{"compound": "Ag2GeTe3", "space_group": "Cmc2_1, no. 36", "method": "r²SCAN+rVV10", "total-energy difference E(nonpolar reference) − E(polar) [meV per atom]": 113}